{"formula": "KMnZrF7", "sg": "C2/m, #12", "xc": "r2SCAN+U+rVV10", "volume of the unit cell [Å³]": 568.4, "number of atoms in the cell": 40, "volume per atom [Å³]": 14.21}
{"formula": "lutetium oxyiodide", "sg": "P4/nmm, #129", "xc": "r2SCAN+D4", "volume of the unit cell [Å³]": 137.6, "number of formula units Z": 2}
{"formula": "Mn4SiP3", "sg": "Pm, #6", "xc": "r2SCAN", "volume of the unit cell [Å³]": 100.5, "number of atoms in the cell": 8}
{"formula": "silver orthoborate-II", "sg": "R-3c, #167", "xc": "r2SCAN", "volume of the unit cell (hexagonal axes) [Å³]": 611.5, "number of formula units Z": 6}
{"formula": "dizirconium carbide", "sg": "R-3m, #166", "xc": "r2SCAN+rVV10", "volume of the unit cell (hexagonal axes, Z = 3) [Å³]": 154.7}
{"formula": "NbSSe", "sg": "P3m1, #156", "xc": "PBE+D3(BJ)", "volume of the unit cell [Å³]": 230.9, "number of formula units Z": 4, "volume per atom [Å³]": 19.24}
{"formula": "MoS3", "sg": "Imma", "xc": "HISS", "volume of the unit cell [Å³]": 300.0, "number of atoms in the cell": 16}
{"formula": "NaCl-type barium selenide", "xc": "r2SCAN+rVV10", "volume of the unit cell [Å³]": 288.6, "number of formula units Z": 4}